Simulation summary

CsTl2CdCl5 (I4/mcm) | r²SCAN+rVV10 | distance between the nearest cadmium and chlorine atoms: 2.46 angstrom | distance between the nearest thallium and chlorine atoms: 3.11 angstrom | distance between the nearest cesium and chlorine atoms: 3.54 angstrom
CrF8NaSr2 (P2_1/c, #14) | r²SCAN+U | distance between the nearest chromium and fluorine atoms: 1.89 angstrom | distance between the nearest sodium and fluorine atoms: 2.22 angstrom | distance between the nearest strontium and fluorine atoms: 2.40 angstrom
RbCaCuH4 (P21/m) | r2SCAN meta-GGA | distance between the nearest copper and hydrogen atoms: 1.61 angstrom | distance between the nearest calcium and hydrogen atoms: 2.38 angstrom | distance between the nearest rubidium and hydrogen atoms: 2.82 angstrom
LiNa2O4V (Pmn2_1, #31) | r2SCAN meta-GGA | distance between the nearest vanadium and oxygen atoms: 1.70 angstrom | distance between the nearest lithium and oxygen atoms: 1.92 angstrom | distance between the nearest sodium and oxygen atoms: 2.24 angstrom
Cr2NiPt5 (Pbam, #55) | r2SCAN meta-GGA | distance between the nearest nickel and platinum atoms: 2.63 angstrom | distance between the nearest chromium and platinum atoms: 2.66 angstrom
Rh2Pt3Cu3 (Immm) | r2SCAN meta-GGA | distance between the nearest platinum and copper atoms: 2.66 angstrom | NN Rh–Rh separation: 2.66 angstrom
BaMo6Te8 (R-3, #148) | r²SCAN+rVV10 | distance between the nearest molybdenum and tellurium atoms: 2.69 angstrom | distance between the nearest barium and tellurium atoms: 3.26 angstrom
Li3Ni2O6Os (C2/m, #12) | r²SCAN+U | distance between the nearest osmium and oxygen atoms: 1.97 angstrom | distance between the nearest nickel and oxygen atoms: 2.07 angstrom | distance between the nearest lithium and oxygen atoms: 2.11 angstrom
Ag2CuI3 (Cmc2_1, #36) | r²SCAN+rVV10 | distance between the nearest copper and iodine atoms: 2.59 angstrom | distance between the nearest silver and iodine atoms: 2.82 angstrom
K2MgO6Pt2 (C2/m, #12) | r2SCAN meta-GGA | distance between the nearest platinum and oxygen atoms: 2.04 angstrom | distance between the nearest magnesium and oxygen atoms: 2.09 angstrom | distance between the nearest potassium and oxygen atoms: 2.68 angstrom
Cr2O24P6SnV3 (P1, #1) | r²SCAN+U | distance between the nearest phosphorus and oxygen atoms: 1.50 angstrom | distance between the nearest vanadium and oxygen atoms: 1.92 angstrom | distance between the nearest tin and oxygen atoms: 1.97 angstrom | distance between the nearest chromium and oxygen atoms: 2.06 angstrom
FePd2 (I4/mmm, #139) | r2SCAN meta-GGA | distance between the nearest iron and palladium atoms: 2.64 angstrom
CoInRuSc (F-43m, #216) | r2SCAN meta-GGA | distance between the nearest ruthenium and indium atoms: 2.75 angstrom | distance between the nearest scandium and cobalt atoms: 2.75 angstrom
Ca2RhGe2 (C2/m) | r2SCAN meta-GGA | distance between the nearest rhodium and germanium atoms: 2.46 angstrom | NN Ge–Ge separation: 2.60 angstrom | distance between the nearest calcium and germanium atoms: 2.97 angstrom
Ba2HfSe2S2 (I4/mmm) | r²SCAN+rVV10 | distance between the nearest hafnium and sulfur atoms: 2.47 angstrom | distance between the nearest hafnium and selenium atoms: 2.69 angstrom | distance between the nearest barium and selenium atoms: 3.22 angstrom
CoRhTe4 (P2/m, #10) | r²SCAN+rVV10 | distance between the nearest cobalt and tellurium atoms: 2.55 angstrom | distance between the nearest rhodium and tellurium atoms: 2.64 angstrom